PbAl2O4 [P63]
functional: GGA-PBE
density: 4.94 g/cm³
energy above competing phases: 27 meV/atom
cohesive energy: 5.63 eV/atom
measured: PbAl2O4 (P21): density 5640 kg/m³, or 5.64 g/cm³

W-Pt-Al compound W$_2$PtAl$_5$ [P4/mmm]
functional: GGA-PBEsol
elastic constant C33: 266.3 GPa
elastic constant C44: 82.49 GPa
Poisson's ratio (Hill average): 0.317
longitudinal speed of sound in a polycrystal: 5.280 km/s
transverse speed of sound in a polycrystal: 2.733 km/s
elastic Debye temperature: 369.5 K

Cr-Fe-Ni compound CrFeNi$_2$ [P4$_2$/mmc]
functional: r²SCAN
net magnetic moment: 0.20 μB per atom

ikunolite (Bi$_4$S$_3$)
functional: r2SCAN+rVV10
formation energy: -0.28 eV per atom

cesium mercury rhodium fluoride Cs$_2$HgRhF$_6$ [Fm$\bar{3}$m]
functional: r²SCAN
volume: 18.3 Å³ per atom

cerium yttrium oxide Ce$_3$Y$_4$O$_{12}$ [P$\bar{1}$]
functional: r²SCAN
density: 5.86 g/cm³
energy above competing phases: 22 meV/atom
cohesive energy: 7.07 eV/atom

CsCl-type manganous oxide
functional: r2SCAN+U
density: 5.86 g/cm³
energy above competing phases: 505 meV/atom
measured: MnO (Fm-3m): density 5.4 g/cm³ (298 K)

molybdenum(IV) telluride, two-dimensional crystal, bilayer, 0° twist, Te at the hollow site
functional: LDA
binding energy of the two layers: 0.226 J/m²